DFT results

Formula	Symmetry	Method	Remark	Result
MgZr7	Fm-3m	DFT-r2SCAN	-	second-order elastic constant C$_{11}$ 113 GPa; second-order elastic constant C$_{12}$ 68.8 GPa; second-order elastic constant C$_{44}$ 39.7 GPa
monoclinic intermetallic Zr$_{3}$Au$_{2}$Zn$_{4}$	C2/m	DFT-r2SCAN	-	second-order elastic constant C$_{11}$ 194 GPa; second-order elastic constant C$_{12}$ 82.5 GPa; second-order elastic constant C$_{13}$ 98.3 GPa; second-order elastic constant C$_{22}$ 238 GPa; second-order elastic constant C$_{23}$ 87.7 GPa; second-order elastic constant C$_{33}$ 160 GPa
monoclinic AlBBaO$_{4}$	Cm	DFT-r2SCAN	elastically unstable	second-order elastic constant C$_{11}$ 186 GPa; second-order elastic constant C$_{12}$ 72.1 GPa; second-order elastic constant C$_{13}$ 47.1 GPa; second-order elastic constant C$_{22}$ 254 GPa; second-order elastic constant C$_{23}$ 68.6 GPa; second-order elastic constant C$_{33}$ 190 GPa
Th2Zn17-type Sm2Fe15Al2	R-3m	DFT-r2SCAN	-	second-order elastic constant C$_{11}$ 212 GPa; second-order elastic constant C$_{12}$ 90.4 GPa; second-order elastic constant C$_{13}$ 70.8 GPa; second-order elastic constant C$_{33}$ 197 GPa; second-order elastic constant C$_{44}$ 63.1 GPa; second-order elastic constant C$_{14}$ -0.4 GPa
monoclinic barium bismuth phosphide Ba$_{8}$BiP$_{4}$	C2/m	r2SCAN+rVV10	-	second-order elastic constant C$_{44}$ 5.2 GPa; second-order elastic constant C$_{55}$ 5.6 GPa; second-order elastic constant C$_{15}$ 1.2 GPa; second-order elastic constant C$_{25}$ 0.6 GPa; second-order elastic constant C$_{35}$ 1.8 GPa
tetragonal intermetallic ScTiCu$_{4}$Sn$_{2}$	P4/mmm	DFT-r2SCAN	-	second-order elastic constant C$_{11}$ 195 GPa; second-order elastic constant C$_{12}$ 52.4 GPa; second-order elastic constant C$_{13}$ 102 GPa; second-order elastic constant C$_{33}$ 150 GPa; second-order elastic constant C$_{44}$ 71.9 GPa; second-order elastic constant C$_{66}$ 23.5 GPa
monoclinic lanthanum rhodium silicide La$_{2}$RhSi	P2$_{1}$/m	DFT-r2SCAN	-	second-order elastic constant C$_{11}$ 118 GPa; second-order elastic constant C$_{12}$ 54.0 GPa; second-order elastic constant C$_{13}$ 65.1 GPa; second-order elastic constant C$_{22}$ 103 GPa; second-order elastic constant C$_{23}$ 44.1 GPa; second-order elastic constant C$_{33}$ 96.2 GPa
V5MoAl2	P-4m2	DFT-r2SCAN	-	second-order elastic constant C$_{11}$ 301 GPa; second-order elastic constant C$_{12}$ 116 GPa; second-order elastic constant C$_{13}$ 115 GPa; second-order elastic constant C$_{33}$ 313 GPa; second-order elastic constant C$_{44}$ 41.0 GPa; second-order elastic constant C$_{66}$ 55.2 GPa
tetragonal intermetallic MgZr$_{4}$Rh	P4/mmm	DFT-r2SCAN	-	second-order elastic constant C$_{11}$ 158 GPa; second-order elastic constant C$_{12}$ 71.2 GPa; second-order elastic constant C$_{13}$ 79.0 GPa; second-order elastic constant C$_{33}$ 80.7 GPa; second-order elastic constant C$_{44}$ 62.8 GPa; second-order elastic constant C$_{66}$ 33.1 GPa
orthorhombic strontium gallium aluminum sulfide Sr$_{2}$GaAlS$_{5}$	Cmc2$_{1}$	DFT-r2SCAN	-	second-order elastic constant C$_{11}$ 134 GPa; second-order elastic constant C$_{12}$ 38.4 GPa; second-order elastic constant C$_{13}$ 28.3 GPa; second-order elastic constant C$_{22}$ 59.8 GPa; second-order elastic constant C$_{23}$ 41.9 GPa; second-order elastic constant C$_{33}$ 83.8 GPa
monoclinic CuLaSeTe	P2$_{1}$/c	r2SCAN+rVV10	-	second-order elastic constant C$_{46}$ -1.3 GPa
C8H5NO6	C2/c	r2SCAN+rVV10	-	second-order elastic constant C$_{11}$ 34.8 GPa; second-order elastic constant C$_{12}$ 10.0 GPa; second-order elastic constant C$_{13}$ 24.8 GPa; second-order elastic constant C$_{22}$ 37.1 GPa; second-order elastic constant C$_{23}$ 3.3 GPa; second-order elastic constant C$_{33}$ 30.4 GPa
hexagonal intermetallic TmNiAl	P-62m	DFT-r2SCAN	-	second-order elastic constant C$_{11}$ 147 GPa; second-order elastic constant C$_{12}$ 70.2 GPa; second-order elastic constant C$_{13}$ 99.1 GPa; second-order elastic constant C$_{33}$ 126 GPa; second-order elastic constant C$_{44}$ 67.7 GPa
monoclinic CoF$_{2}$O$_{2}$	P2/c	r2SCAN+U+rVV10	-	second-order elastic constant C$_{11}$ 22.5 GPa; second-order elastic constant C$_{12}$ 8.7 GPa; second-order elastic constant C$_{13}$ 9.1 GPa; second-order elastic constant C$_{22}$ 81.1 GPa; second-order elastic constant C$_{23}$ 28.4 GPa; second-order elastic constant C$_{33}$ 82.8 GPa
rhombohedral BBe$_{2}$F$_{2}$O$_{3}$Tl	R32	DFT-r2SCAN	-	second-order elastic constant C$_{11}$ 229 GPa; second-order elastic constant C$_{12}$ 67.4 GPa; second-order elastic constant C$_{13}$ 26.8 GPa; second-order elastic constant C$_{33}$ 38.4 GPa; second-order elastic constant C$_{44}$ 19.4 GPa; second-order elastic constant C$_{14}$ 8.6 GPa
monoclinic AsLa$_{4}$Sb$_{2}$Se	P2/m	r2SCAN+rVV10	-	second-order elastic constant C$_{11}$ 112 GPa; second-order elastic constant C$_{12}$ 34.2 GPa; second-order elastic constant C$_{13}$ 49.0 GPa; second-order elastic constant C$_{22}$ 112 GPa; second-order elastic constant C$_{23}$ 48.7 GPa; second-order elastic constant C$_{33}$ 96.6 GPa